DFT results

With MACE-MPA-0 (machine-learned potential), we obtain for TiNbO4 (space group I-4m2) a volume of the conventional unit cell (12 atoms) of 150.1 Å³.